Simulation summary

[PBEsol] chalcopyrite beryllium silicon nitride (BeSiN2): lowest optical phonon at the zone centre (negative if imaginary) = 433.4 cm⁻¹, mean linear thermal expansion coefficient at 300 K = 3.088 10⁻⁶/K, mean Grüneisen parameter at 300 K = 0.835, heat capacity at constant pressure at 300 K = 51.44 J/(mol K), entropy at 298.15 K = 29.380 J/(mol K)
[PET-OMAD-S (machine-learned potential)] lead selenide (PbSe) in P6_3/mmc, hexagonal: entropy at 298.15 K = 104.84 J/(mol K) [measured: PbSe (NaCl type, Fm-3m): standard entropy 24.5 cal/(mol K) (298 K)]
[r2SCAN, harmonic] Cu2Ti3 in P4/nmm, tetragonal: ratio of the lowest phonon gap's upper edge to its lower (1 if there is no gap) by r2SCAN = 1, zero-point energy by r2SCAN = 35.4 meV per atom, vibrational entropy at 298 K by r2SCAN = 151.0 J/(mol K)
[r2SCAN] PdWNb14 in Cmmm, orthorhombic: energy above hull = 21 meV/atom, cohesive energy = 6.43 eV/atom, states at Fermi level = 0.94 per eV per atom, unenhanced Sommerfeld coefficient = 35.4 mJ/(mol K²), density = 9.37 g/cm³, formation energy with spin-orbit coupling = -0.043 eV/atom
[PBEsol+DMFT] PdPt3Y2Si2 in P3m1, trigonal: electronic heat capacity coefficient γ = 8.592 mJ/(mol K²)
[PBEsol+DMFT] AlRuMg in Pmmm, orthorhombic: electronic heat capacity coefficient γ = 8.235 mJ/(mol K²)
[r2SCAN] Al3Cu2Mn2 in Cmmm, orthorhombic: energy above hull = 53 meV/atom, cohesive energy = 3.81 eV/atom, states at Fermi level = 0.34 per eV per atom, unenhanced Sommerfeld coefficient = 5.67 mJ/(mol K²), density = 5.58 g/cm³
[r2SCAN] CaScFe2Si2C in Cm: energy above hull = 61 meV/atom, cohesive energy = 5.06 eV/atom, states at Fermi level = 0.34 per eV per atom, unenhanced Sommerfeld coefficient = 5.67 mJ/(mol K²), density = 4.24 g/cm³
[r2SCAN] AuSb2: volume change on forming from the elements = -5.36 %, heat of formation = -17.31 kJ/mol, energy above competing phases = -17.4 kJ/mol
[PBEsol+DMFT at 600 K with a fixed double counting] NiCoMg in Amm2, orthorhombic: magnetic ions' share of the states at the poorer edge of the gap by DMFT, taken as 0 if there is no gap or a wide band sets it = 0.00 %, electronic heat capacity coefficient by DMFT = 21.3 mJ/(mol K²)
[r2SCAN] Ni2ZrMg in Fm-3m, cubic: energy above hull = 39 meV/atom, cohesive energy = 4.48 eV/atom, states at Fermi level = 0.57 per eV per atom, unenhanced Sommerfeld coefficient = 5.40 mJ/(mol K²), density = 6.46 g/cm³
[r2SCAN] Sc2NiPt in Fm-3m: energy above hull = 0.0 meV/atom, cohesive energy = 5.50 eV/atom, states at Fermi level = 0.61 per eV per atom, unenhanced Sommerfeld coefficient = 5.80 mJ/(mol K²), density = 8.53 g/cm³, formation energy with spin-orbit coupling = -0.899 eV/atom
[r2SCAN] AlY4SeS2 in P2/m, monoclinic: energy above hull = 74 meV/atom, cohesive energy = 5.27 eV/atom, states at Fermi level = 0.37 per eV per atom, unenhanced Sommerfeld coefficient = 6.96 mJ/(mol K²), density = 4.66 g/cm³
[r2SCAN+rVV10] MgAl2Cl8 in C2/c: isochoric heat capacity (50 K) = 82 J/(mol K), isochoric heat capacity (100 K) = 153 J/(mol K), isochoric heat capacity (200 K) = 218 J/(mol K), isochoric heat capacity (298 K) = 243 J/(mol K), isochoric heat capacity (600 K) = 265 J/(mol K), isochoric heat capacity (1000 K) = 271 J/(mol K)
[r2SCAN] BaCu2Al3 in P6/mmm: energy above hull = 96 meV/atom, cohesive energy = 3.67 eV/atom, states at Fermi level = 0.33 per eV per atom, unenhanced Sommerfeld coefficient = 4.62 mJ/(mol K²), density = 4.98 g/cm³
[r2SCAN] Sr5In3 in I4/mcm: energy above hull = 9 meV/atom, cohesive energy = 2.48 eV/atom, states at Fermi level = 0.72 per eV per atom, unenhanced Sommerfeld coefficient = 13.60 mJ/(mol K²), density = 4.09 g/cm³
[PBEsol+DMFT] hcp nickel (Ni) in P6_3/mmc, hexagonal, +3% uniaxial strain along [0001]: electronic heat capacity coefficient γ = 27.75 mJ/(mol K²) [measured: unstrained Ni (Fm-3m): Sommerfeld coefficient 7.28 mJ/(mol K²) (low temperature)]
[r2SCAN+rVV10] Bi4Cu2YLa in P4mm, tetragonal: energy above hull = 48 meV/atom, cohesive energy = 3.95 eV/atom, states at Fermi level = 0.28 per eV per atom, unenhanced Sommerfeld coefficient = 5.28 mJ/(mol K²), density = 9.76 g/cm³, formation energy with spin-orbit coupling = -0.550 eV/atom
[r2SCAN] Mg3Ta2O8 in Cmce: vibrational entropy (50 K) = 13 J/(mol K), vibrational entropy (100 K) = 52 J/(mol K), vibrational entropy (200 K) = 148 J/(mol K), vibrational entropy (298 K) = 233 J/(mol K), vibrational entropy (600 K) = 422 J/(mol K), vibrational entropy (1000 K) = 580 J/(mol K)
[PBEsol+DMFT] Al2Fe3Ge(10-10) slab in P6_3/mmc, hexagonal, 8.4 Å film: electronic heat capacity coefficient γ = 130.74 mJ/(mol K²)
[r2SCAN] Ir4Rh5Ta4 in I4/m, tetragonal: energy above hull = 93 meV/atom, cohesive energy = 7.32 eV/atom, states at Fermi level = 0.65 per eV per atom, unenhanced Sommerfeld coefficient = 20.0 mJ/(mol K²), density = 17.04 g/cm³, formation energy with spin-orbit coupling = -0.597 eV/atom
[r2SCAN, harmonic] Na2KP9 in P1, triclinic, element: P: ratio of the lowest phonon gap's upper edge to its lower (1 if there is no gap) by r2SCAN = 1.06, zero-point energy by r2SCAN = 43.8 meV per atom, vibrational entropy at 298 K by r2SCAN = 368 J/(mol K), mean frequency of P's vibrations by r2SCAN = 277 cm⁻¹, mean force constant of P by r2SCAN = 179 N/m
[r2SCAN] FeCu4Se4 in I-42m, tetragonal: energy above hull = 12 meV/atom, cohesive energy = 3.64 eV/atom, states at Fermi level = 0.30 per eV per atom, unenhanced Sommerfeld coefficient = 6.30 mJ/(mol K²), density = 6.02 g/cm³
[PBEsol+DMFT] ordered Zr0.6Ti0.4N(001) slab in I4/mmm, tetragonal, 11.1 Å film: electronic heat capacity coefficient γ = 2.320 mJ/(mol K²)